r²SCAN gives NpCuLa2S5 in Cmc21, #36 an energy above hull of 36 meV/atom, a cohesive energy of 5.47 eV/atom, a states at Fermi level of 0.09 per eV per atom, an unenhanced Sommerfeld coefficient of 1.98 mJ/(mol K²), a density of 6.04 g/cm³ and a formation energy with spin-orbit coupling of -2.023 eV/atom.
r²SCAN predicts that Ga2Pd3Ca in P6/mmm, #191 has an energy above hull of 11 meV/atom, a cohesive energy of 4.15 eV/atom, a states at Fermi level of 0.21 per eV per atom, an unenhanced Sommerfeld coefficient of 2.88 mJ/(mol K²) and a density of 7.76 g/cm³.